{"formula": "monolayer TiS3 on W(100)", "xc": "r2SCAN+rVV10 with HSE06 band edges", "remark": "the sheet didn't stay whole; this method failed a lab check: a barrier's change between two contacts, against spectra", "ΦBn [eV]": 0.061, "ΦBp [eV]": 1.054}
{"formula": "AgCd₂AlSe₄", "sg": "Cm, No. 8", "case": "-3% uniaxial strain along [100]", "xc": "AM05", "calculated electronic band gap [eV]": 0.34}
{"formula": "R-3m NaHoS2(10-14) on R-3m CaCN2(01-12)", "xc": "r2SCAN+rVV10 with HSE06 band edges", "remark": "4f levels left out", "valence band offset ΔEv (positive if lower in CaCN₂) [eV]": 0.549, "conduction band offset ΔEc (positive if lower in CaCN₂) [eV]": -1.19}
{"formula": "CoNi₂Rh", "sg": "Ama2, No. 40", "xc": "r2SCAN with spin–orbit coupling", "orbital contribution to the Co magnetic moment with spins oriented along the a axis [μ_B]": 0.079, "Co orbital magnetic moment (spin quantization axis along c) [μ_B]": 0.074}